r2SCAN + spin-orbit coupling predicts that CB electrons in rock salt calcium monoselenide has a thermoelectric power (TEP) at room temperature with doping of 1e+18 per cubic centimetre of -495 μV K⁻¹, a thermoelectric power (TEP) at room temperature with doping of 1e+19 per cubic centimetre of -300 μV K⁻¹, a thermoelectric power (TEP) at room temperature with doping of 1e+20 per cubic centimetre of -124 μV K⁻¹ and a thermoelectric power (TEP) at room temperature with doping of 1e+21 per cubic centimetre of -32 μV K⁻¹. r2SCAN + spin-orbit coupling gives mobile holes (h⁺) in InSeS (space group P21/c, No. 14) a thermoelectric power (TEP) at room temperature with doping of 1e+18 per cubic centimetre of 583 μV K⁻¹, a thermoelectric power (TEP) at room temperature with doping of 1e+19 per cubic centimetre of 385 μV K⁻¹, a thermoelectric power (TEP) at room temperature with doping of 1e+20 per cubic centimetre of 192 μV K⁻¹ and a thermoelectric power (TEP) at room temperature with doping of 1e+21 per cubic centimetre of 69 μV K⁻¹. r2SCAN + spin-orbit coupling predicts that holes in PdP2 (space group C2/c) (remark: The undoped crystal's own electrons and holes change the coefficient by 10 μV/K or more up to 10¹⁸ per cm³ at 600 K and up to 10¹⁹ at 900 K, and the second set's often at heavier doping and lower temperature too. Those values, of which some even have their sign reversed, hang on the gap, and on giving electrons and holes the same relaxation time. r2SCAN usually makes a gap too narrow. HSE06 gives these bands a gap of 0.99 eV) has a thermoelectric power (TEP) at room temperature with doping of 1e+18 per cubic centimetre of 612 μV K⁻¹, a thermoelectric power (TEP) at room temperature with doping of 1e+19 per cubic centimetre of 415 μV K⁻¹, a thermoelectric power (TEP) at room temperature with doping of 1e+20 per cubic centimetre of 224 μV K⁻¹ and a thermoelectric power (TEP) at room temperature with doping of 1e+21 per cubic centimetre of 76 μV K⁻¹. r2SCAN + spin-orbit coupling predicts that CB electrons in HfZr2Pt4Sb4 (space group I-42m, No. 121) (remark: The undoped crystal's own electrons and holes change the coefficient by 10 μV/K or more up to 10¹⁸ per cm³ at 900 K, and the second set's often at heavier doping and lower temperature too. Those values hang on the gap, and on giving electrons and holes the same relaxation time. HSE06 gives these bands a gap of 1.15 eV) has a thermoelectric power (TEP) at room temperature with doping of 1e+18 per cubic centimetre of -375 μV K⁻¹, a thermoelectric power (TEP) at room temperature with doping of 1e+19 per cubic centimetre of -188 μV K⁻¹, a thermoelectric power (TEP) at room temperature with doping of 1e+20 per cubic centimetre of -74 μV K⁻¹ and a thermoelectric power (TEP) at room temperature with doping of 1e+21 per cubic centimetre of -53 μV K⁻¹. HSE06 + spin-orbit coupling gives mobile holes (h⁺) in HgC4N2H4Br2 (space group C2/m, No. 12) a thermoelectric power (TEP) at room temperature with doping of 1e+18 per cubic centimetre of 657 μV K⁻¹, a thermoelectric power (TEP) at room temperature with doping of 1e+19 per cubic centimetre of 459 μV K⁻¹, a thermoelectric power (TEP) at room temperature with doping of 1e+20 per cubic centimetre of 263 μV K⁻¹ and a thermoelectric power (TEP) at room temperature with doping of 1e+21 per cubic centimetre of 69 μV K⁻¹. DFT-HSE06 predicts that mobile holes (h⁺) in melilite-type Ho2Be2SiO7 (remark: The holes are so heavy that they may hop rather than move in bands, which the calculation assumes) has a thermoelectric power (TEP) at room temperature with doping of 1e+18 per cubic centimetre of 789 μV K⁻¹, a thermoelectric power (TEP) at room temperature with doping of 1e+19 per cubic centimetre of 590 μV K⁻¹, a thermoelectric power (TEP) at room temperature with doping of 1e+20 per cubic centimetre of 393 μV K⁻¹ and a thermoelectric power (TEP) at room temperature with doping of 1e+21 per cubic centimetre of 203 μV K⁻¹. HSE06 + spin-orbit coupling predicts that CB electrons in CaCuAsO4 (space group Imma, No. 74) has a thermoelectric power (TEP) at room temperature with doping of 1e+18 per cubic centimetre of -447 μV K⁻¹, a thermoelectric power (TEP) at room temperature with doping of 1e+19 per cubic centimetre of -253 μV K⁻¹, a thermoelectric power (TEP) at room temperature with doping of 1e+20 per cubic centimetre of -92 μV K⁻¹ and a thermoelectric power (TEP) at room temperature with doping of 1e+21 per cubic centimetre of -21 μV K⁻¹. r2SCAN + spin-orbit coupling predicts that holes in beta-Na2S2 (space group P63/mmc) has a thermoelectric power (TEP) at room temperature with doping of 1e+18 per cubic centimetre of 663 μV K⁻¹, a thermoelectric power (TEP) at room temperature with doping of 1e+19 per cubic centimetre of 466 μV K⁻¹, a thermoelectric power (TEP) at room temperature with doping of 1e+20 per cubic centimetre of 279 μV K⁻¹ and a thermoelectric power (TEP) at room temperature with doping of 1e+21 per cubic centimetre of 124 μV K⁻¹.